DFT results

We ran LDA on HfV₂Se₆ (C2/m, No. 12) and found that its magnetic moment per formula unit is 1.99 μB.
We ran r²SCAN on Ca₃Ag₂Ga₉ (Immm, No. 71) and found that its magnetic moment is 0.00 μB per formula unit.
We ran r²SCAN+rVV10 on Al13AsP10Se3 (P3) and found that its total spin moment per formula unit is 0.00 μB.
We ran GGA-PBEsol on Fe₃Sn (Fm-3m, No. 225) and found that its magnetic moment is 6.52 μB/formula unit.